crystal  symmetry  system  method  remark  result
Rb4La3YS8  R-3m  -  r2SCAN+rVV10  -  electrons per atom (filled shells, S 3p) 4.9; band centre from the valence band top (filled shells, S 3p) -1.03 eV
triclinic C$_{30}$H$_{26}$MnN$_4$O$_4$S$_2$  P$\bar{1}$  -  r2SCAN+rVV10  -  energy above hull 223 meV/atom; cohesive energy 5.09 eV/atom; density 1.54 g/cm³
triclinic strontium hafnium nitride Sr$_4$HfN$_4$  P$\bar{1}$  -  r²SCAN  -  elastic constant (C24) 8.4 GPa; elastic constant (C25) -3.4 GPa; elastic constant (C26) -1.4 GPa; elastic constant (C34) 9.4 GPa; elastic constant (C35) -12.5 GPa; elastic constant (C36) 6.4 GPa
BaSb2O6  P-31m  at 300 K  r²SCAN  -  median speed (heat carriers along the worst direction) 1.6 km/s; median lifetime (heat carriers along the worst direction) 15 ps
orthorhombic niobium rhodium germanide NbRhGe  Pnma  -  HSE06 with spin–orbit coupling  -  undoped Seebeck coefficient (a, 300 K) 20 μV/K; undoped Seebeck coefficient (a, 600 K) 26 μV/K; undoped Seebeck coefficient (a, 900 K) 30 μV/K; undoped Seebeck coefficient (b, 300 K) 9 μV/K; undoped Seebeck coefficient (b, 600 K) 4 μV/K; undoped Seebeck coefficient (b, 900 K) 2 μV/K
MnP-type platinum monogermanide (011) surface  -  -  r²SCAN  -  surface energy 0.96 J/m2
BaSnS3  Pnma  temperature: 900, bands: hse06, carriers: holes, doping: 19  strained cells' stresses (r2SCAN)  -  longitudinal modulus, as AMSET was given it 88 GPa
4H-SiC  P63mc  Re substituting for Si (site 1 of 2), 1 in 16  r2SCAN+rVV10  -  net spin moment of the cell 1 μB; largest spin moment on one atom 0.531 μB
Ca3FeN3  P63/m  -  HSE  -  calculated band gap 0.00 eV
Sr2Cu2ZnO2Se2  I4/mmm  electrons  r2SCAN with spin–orbit coupling  -  Seebeck coefficient at 900 K (doping 1e+18 per cm³) -424 μV/K; Seebeck coefficient at 900 K (doping 1e+19 per cm³) -234 μV/K; Seebeck coefficient at 900 K (doping 1e+20 per cm³) -87 μV/K
inverse Heusler Mn$_2$FeAl  F$\bar{4}$3m  -  HSE12  doubtful  lowest optical phonon at the zone centre (negative if imaginary) 162.7 cm⁻¹
tetragonal Zr-Pd-Sn compound Zr$_4$PdSn  P4/mcc  -  r²SCAN  -  states at the Fermi level 0.97 per eV per atom
orthorhombic K$_2$BrClF$_8$  Immm  -  HSE  -  calculated band gap 4.94 eV
YZn2Ga2  I4/mmm  at 4.5 GPa  HSE  -  volume 17.4 Å³/atom
SrAg2RuCl8  P-1  -  r2SCAN+rVV10 shifted to the HSE06 gap  -  refractive index at long wavelengths 2.46; electronic permittivity 6.05; refractive index at 589 nm 2.01; birefringence at long wavelengths 0.437; birefringence at 589 nm 0.569; onset of direct absorption at 1 per μm 1.20 eV
MgSb2O6  P-31m  -  MS-PBEl  -  electron effective mass 0.31 m_e
Ba2CaSb2  P-3m1  on the lattice of Ba2SrSb2  HSE  -  calculated band gap 0.70 eV
tetragonal strontium calcium bismuth nitride SrCa$_2$BiN  P4/mmm  Li$_{\mathrm{Ca}}$  r2SCAN+rVV10 with HSE06 band edges  -  transition level above valence band (0/-1) 0.00 eV; transition level below conduction band (0/-1) 0.83 eV
V3Mn2Rh  P4/mmm  -  r²SCAN  -  mean Bader charge (V) 0.76 e; mean Bader charge (Mn) -0.53 e; mean Bader charge (Rh) -1.22 e
brannerite-type PuTi$_2$O$_6$  -  -  r2SCAN+U  -  formation energy -3.40 eV/atom
Y3GaN  Pm-3m  -  r²SCAN  -  plasma energy 3.2 eV; root mean square Fermi speed 0.48 ×10⁶ m/s; coupling weighted logarithmic mean phonon energy 19 meV; coupling weighted root mean square phonon energy 27 meV; lambda times mean square phonon energy 170 meV²; phonon energy below which half of lambda lies 18 meV
monoclinic potassium lithium iridium oxide K$_3$LiIrO$_4$  C2/c  -  r²SCAN  -  free path beyond which half of the heat is carried at 300 K by the Boltzmann equation in r2SCAN 9.1 nm; share of the heat-carrying phonons' scattering that is by four-phonon collisions at 300 K by the Boltzmann equation in r2SCAN 19.9 %
Ba2CaSi2O6  R-3m  -  r²SCAN  -  distance to the next valence band 1.32 eV
Ba6NiAg2  Amm2  -  r2SCAN+rVV10  -  formation energy -0.01 eV/atom